Task: estimate the DFT-LDA result for tetragonal WNi intermetallic in P4/mmm, #123.
Answer: mean atomic volume 13 Å³ per atom

Q: What does DFT (PBEsol) give for hexagonal NbWIr₆ intermetallic in P6̄m2, #187?
A: The mean atomic volume is 14 Å³ per atom.

Task: estimate the DFT (PBEsol) result for cubic BaPdSn intermetallic in P2₁3, #198.
Answer: mean atomic volume 30 Å³ per atom

Task: estimate the DFT (r2SCAN) result for Mn3CoSi in P213.
Answer: mean atomic volume 12 Å³ per atom

Task: estimate the hybrid DFT (HSE06) result for orthorhombic Cu₂GeSSe₂ in Cmc2₁, #36 (+2.4% equibiaxial strain in (010)).
Answer: mean atomic volume 21 Å³ per atom

Q: What does DFT (r2SCAN) give for tetragonal yttrium niobium iron silicide Y₂NbFeSi₂ in P4̄m2, #115?
A: The mean atomic volume is 20 Å³ per atom.